Simulation summary

O₁₂Sc₂Se₄Zn (Pc, monoclinic); r2SCAN with spin–orbit coupling; valence-band spin splitting Δv 0.00 meV; energy separation of the spin-split conduction bands 20 meV
CsO₈RhSe₂ (P3̄, trigonal); r2SCAN with spin–orbit coupling; valence-band spin splitting Δv 0.00 meV; valence-band spin-splitting strength αv 0.00 eV Å; energy separation of the spin-split conduction bands 0.00 meV; SOC-induced spin-splitting parameter α (conduction band) 0.00 eV Å
Tl2CeUO6 (Fm-3m); r2SCAN with spin–orbit coupling; valence-band spin splitting Δv 0.00 meV; valence-band spin-splitting strength αv 0.00 eV Å; energy separation of the spin-split conduction bands 0.00 meV; SOC-induced spin-splitting parameter α (conduction band) 0.00 eV Å
Ca4SiBr4 (C2/m); r2SCAN with spin–orbit coupling; valence-band spin splitting Δv 0.00 meV; valence-band spin-splitting strength αv 0.00 eV Å; energy separation of the spin-split conduction bands 0.00 meV; SOC-induced spin-splitting parameter α (conduction band) 0.00 eV Å
C10H6N2O6Re2 (P21/m); r2SCAN with spin–orbit coupling; valence-band spin splitting Δv 0.00 meV; valence-band spin-splitting strength αv 0.00 eV Å; energy separation of the spin-split conduction bands 0.00 meV; SOC-induced spin-splitting parameter α (conduction band) 0.00 eV Å
F₆Rb₃Y (I4/mmm, tetragonal); r2SCAN with spin–orbit coupling; valence-band spin splitting Δv 0.00 meV; valence-band spin-splitting strength αv 0.00 eV Å; energy separation of the spin-split conduction bands 0.00 meV; SOC-induced spin-splitting parameter α (conduction band) 0.00 eV Å
F₆Rb₅Tl (C2/m, monoclinic); r2SCAN with spin–orbit coupling; valence-band spin splitting Δv 0.00 meV; valence-band spin-splitting strength αv 0.00 eV Å; energy separation of the spin-split conduction bands 0.00 meV; SOC-induced spin-splitting parameter α (conduction band) 0.00 eV Å
CsInSe₂ (C2/c, monoclinic); r2SCAN with spin–orbit coupling; valence-band spin splitting Δv 0.00 meV; valence-band spin-splitting strength αv 0.00 eV Å; energy separation of the spin-split conduction bands 0.00 meV; SOC-induced spin-splitting parameter α (conduction band) 0.00 eV Å